* La3PtGa5O14 [P321]: DFT (r2SCAN) electric field gradient Vzz at La -9.97 ×10²¹ V/m², asymmetry parameter of the electric field gradient at La 0.80, unsigned quadrupole coupling constant (QCC) of La 49.7 MHz, highest NQR transition frequency for La 9.91 MHz
* SrSn(PO4)2 [C2/c]: DFT (r2SCAN) electric field gradient Vzz at Sr -5.19 ×10²¹ V/m², asymmetry parameter of the electric field gradient at Sr 0.51, unsigned quadrupole coupling constant (QCC) of Sr 38.3 MHz, highest NQR transition frequency for Sr 6.24 MHz, electric field gradient Vzz at Sn -5.39 ×10²¹ V/m², asymmetry parameter of the electric field gradient at Sn 0.39